Calculated properties

[r2SCAN+D3(BJ)] calcium zinc sulfide (CaZn3S4) [#38]: me* = 0.20 m₀
[DFT (r2SCAN)] lanthanum cobalt arsenide (LaCoAs2) [#65]: E_f = -0.92 eV atom⁻¹
[r2SCAN+rVV10] tetragonal YSi2(001)/rhombohedral CaSnO3(0001) interface: shortest nearest-neighbour distance across the interface = 1.69 angstrom, interface dipole Δ = 2.21 eV
[r2SCAN+rVV10] BiOS2Y [#129], for T = 300 K: intragrain lattice thermal conductivity along a for a grain size of 100 nm = 5.4 W m⁻¹ K⁻¹, lattice thermal conductivity κL of an individual 100 nm crystallite along the b axis = 5.4 W m⁻¹ K⁻¹, grain-interior phonon thermal conductivity parallel to c at 100 nm grain size = 0.89 W m⁻¹ K⁻¹